Calculated properties

r2SCAN+rVV10 gives amorphous H37Si37N26 at 2.243 g/cm³ (remark: a learned potential made the glass) an E of 96.330 GPa, an average bond length of 1.844 Å, a formation energy of -0.466 eV atom⁻¹ and a hydrostatic pressure of 3.806 GPa. r2SCAN+rVV10 predicts that amorphous silicon-hydrogen (81 at.% Si and 19 at.% H, ρ = 2.066 g/cm³) (remark: a learned potential made the glass) has an E of 84.796 GPa, an average coordination number of 3.986, an average bond length of 2.357 Å, a formation energy of 0.231 eV atom⁻¹ and a hydrostatic pressure of -0.075 GPa. r2SCAN+rVV10 gives amorphous carbon-hydrogen (78 at.% C and 22 at.% H, ρ = 2.661 g/cm³) (remark: a learned potential made the glass) an E of 473.606 GPa, an average coordination number of 3.573, an average bond length of 1.500 Å, a formation energy of 0.380 eV atom⁻¹ and a hydrostatic pressure of 14.089 GPa. r2SCAN+rVV10 predicts that amorphous silicon-carbon-hydrogen (30 at.% Si, 65 at.% C and 5 at.% H, ρ = 2.129 g/cm³) (remark: a learned potential made the glass) has an E of 145.781 GPa, an average coordination number of 3.421, an average bond length of 1.772 Å, a formation energy of 0.489 eV atom⁻¹ and a hydrostatic pressure of -2.083 GPa. r2SCAN+rVV10 gives amorphous C80H20 at 2.310 g/cm³ (remark: a learned potential made the glass) an E of 290.684 GPa, an average coordination number of 3.353, an average bond length of 1.476 Å, a formation energy of 0.397 eV atom⁻¹ and a hydrostatic pressure of 7.277 GPa. r2SCAN+rVV10 predicts that amorphous H42Si24C23N11 at 2.406 g/cm³ (remark: a learned potential made the glass) has an E of 164 GPa, an average bond length of 1.810 Å, a formation energy of -0.174 eV atom⁻¹ and a hydrostatic pressure of 9.7 GPa.